- sodium copper sulfide (NaCuS2) [P4/nmm, No. 129]: HSE06 calculated smallest valence-to-conduction band separation at the same k-point 0.83 eV
- sodium ruthenium oxide (NaRu2O4) [P-1, No. 2]: r2SCAN+rVV10 calculated smallest valence-to-conduction band separation at the same k-point 0.43 eV
- AcBi2O4Br [P4/mmm, No. 123]: r²SCAN calculated smallest valence-to-conduction band separation at the same k-point 2.08 eV
- ordered In0.5Ga0.5F2 [Cmcm, No. 63]: HSE06 calculated smallest valence-to-conduction band separation at the same k-point 4.13 eV